DFT results

digallium pentatelluride (C2/m, No. 12) / r2SCAN+rVV10 / volume of the unit cell (14 atoms) 448.1 Å³
Mg8ZnCdO10 (C2/m, No. 12) / PBE / unit cell volume 404.3 Å³ / number of formula units Z 2